Computed values

Task: estimate the GGA-PBEsol result for Cd4HgS4Te [I-4m2].
Answer: bulk modulus 56 GPa

Q: What does WC give for ordered In0.5Al0.5P [C2/m]?
A: The density of states within about 0.4 eV of the Fermi level is 0.430 states/eV per atom.

Q: What does HSE06+BSE give for C6H5N3OS [P21] (at 4 GPa)?
A: The binding energy of the lowest direct exciton is 1.929 eV and the energy of the lowest bright exciton is 2.598 eV.

Q: What does r2SCAN shifted to the HSE06 gap with spin–orbit coupling give for Sr8AuSb5 [I-4]?
A: The computed onset above band gap is 0.14 eV, the onset of direct absorption at 10 per μm is 1.49 eV, the direct absorption at 589 nm is 28 per μm and the efficiency of an ideal solar cell 0.5 μm thick by direct absorption is 26.3 %.

Q: What does r²SCAN give for a random substitutional alloy of WxMo1−xB (x = 0.25) [I41/amd]?
A: The volume is 10 Å³/atom.

Q: What does PET-OMat-S (machine-learned potential) give for Mn5Si2 [C2/m]?
A: The shear modulus (Hill average) is 106.1 GPa, the Young's modulus (Hill average) is 268.0 GPa, the highest zone-centre vibration of the computed cell is 370.4 cm⁻¹, the Poisson's ratio (Hill average) is 0.263, the longitudinal speed of sound in a polycrystal is 6.798 km/s and the transverse speed of sound in a polycrystal is 3.857 km/s.

Q: What does r²SCAN give for LaZr4S8 [R-3m]?
A: The reflectance (450 nm) is 40 %, the reflectance (550 nm) is 25 %, the reflectance (633 nm) is 17 % and the reflectance (650 nm) is 16 %.

Task: estimate the r²SCAN result for Au3Cu [Pmmn] (remark: doubtful: two programs disagree under PBEsol).
Answer: density 16.79 g/cm³